First-principles data

Formula  Symmetry  Theory  Result
Cd4ZnS4Se  R3m  r2SCAN  cell volume V (hexagonal axes, 30 atoms) 746.9 Å³; volume per atom 24.90 Å³
Al4Se3S  P3m1  PET-MAD-S 1.6+D3(BJ) (machine-learned potential)  cell volume V (8 atoms) 192.4 Å³